DFT results

1. Ni$_{4}$AlPSe$_{4}$ in P$\bar{3}$m1, No. 164, spin polarization neglected: r2SCAN+rVV10 formation energy -0.51 eV/atom